Computed values

HSE06 run on YIn3 (P63/mmc) finished: unit-cell volume = 198.4 Å³, number of atoms in the cell = 8
r2SCAN run on Ca2Ta2Ni11Pd (I4/mmm) finished: unit-cell volume (32 atoms) = 421.5 Å³
rVV10 run on C28H14Cl2N4 (P-1) finished: unit-cell volume = 510.7 Å³, number of formula units Z = 1
PBE+D3(BJ) run on TaWS4 (P-6m2) finished: unit-cell volume (Z = 1) = 108.5 Å³
HSE06 run on Si2S3O (C2) finished: unit-cell volume = 249.2 Å³, number of formula units Z = 2
PET-OMat-S (machine-learned potential) run on Li3ScAs2 (P-3m1) finished: unit-cell volume (Z = 1) = 96.75 Å³, volume per atom = 16.13 Å³
PBE run on TiCoSi (Pnma) finished: unit-cell volume = 156.4 Å³, number of formula units Z = 4, volume per atom = 13.03 Å³
LDA run on CaSc3N (Pm-3m) finished: unit-cell volume (Z = 1) = 94.28 Å³
HSE06 run on La4CoNi3O10 (P-1) finished: unit-cell volume (18 atoms) = 229.8 Å³
r2SCAN run on Rb3YF6 (I4/m) finished: unit-cell volume = 416.2 Å³, number of atoms in the cell = 20, volume per atom = 20.81 Å³
r2SCAN run on Na3Li5Cl8 (R-3m) finished: unit-cell volume (hexagonal axes, 48 atoms) = 899.5 Å³
r2SCAN+D3(BJ) run on Ti3S4Te2 (C2/m) finished: unit-cell volume = 413.0 Å³, number of formula units Z = 2